Computed values

At the DFT-PBEsol level, NaCoOTe (No. 160) shows a unit cell volume (hexagonal axes, Z = 3) of 187.5 Å³.
At the MS0 level, Zr2Sn (No. 194) shows a unit-cell volume of 131.1 Å³, a number of atoms in the cell of 6 and a volume per atom of 21.85 Å³.
According to DFT-PBEsol, GaAlAs2 (No. 216) has a cell volume of 1472 Å³, a number of formula units Z of 16 and a volume per atom of 23.00 Å³.
At the rev-vdW-DF2 level, ordered Pd5SnTe0.5Se1.5 (No. 38) shows a volume of the unit cell of 595.9 Å³, a number of atoms in the cell of 32 and a volume per atom of 18.62 Å³.
At the DFT-r2SCAN level, Mg3CuO4 (No. 221) shows a unit cell volume of 73.97 Å³ and a number of atoms in the cell of 8.
At the MACE-MPA-0 (machine-learned potential) level, Sn6SiO8 (No. 216) shows a volume of the unit cell (Z = 4) of 1141 Å³.
According to DFT-r2SCAN, Ti2Pd4Zn (No. 139) has a volume of the unit cell of 210.0 Å³ and a number of atoms in the cell of 14.
At the r2SCAN+rVV10 level, WTeSe (No. 164) shows a cell volume of 276.5 Å³ and a number of formula units Z of 4.
At the r2SCAN+rVV10 level, LaSnI (No. 166) shows a unit cell volume (hexagonal axes, 18 atoms) of 669.8 Å³ and a volume per atom of 37.21 Å³.
At the DFT-PBEsol level, WFe2Pt (No. 119) shows a volume of the conventional unit cell (8 atoms) of 103.3 Å³.
At the r2SCAN+rVV10 level, CsV2F7 (Cmcm) shows a conventional cell volume (Z = 4) of 622.8 Å³.
According to rVV10, Y-123 (Ba2YCu3O7) has a cell volume of 178.8 Å³, a number of atoms in the cell of 13 and a volume per atom of 13.75 Å³.
According to DFT-r2SCAN, AuCu7 (No. 225) has a unit cell volume of 394.3 Å³ and a number of atoms in the cell of 32.
According to DFT-PBEsol, V2CrP3 (P6322) has a unit cell volume of 150.0 Å³ and a number of atoms in the cell of 12.
According to DFT-PBEsol, GeBiSbS4 (No. 119) has a conventional cell volume of 322.9 Å³, a number of formula units Z of 2 and a volume per atom of 23.06 Å³.
According to DFT-HSE06, ordered Ba0.75Sr0.25O2 (No. 69) has a volume of the unit cell of 838.5 Å³ and a number of atoms in the cell of 48.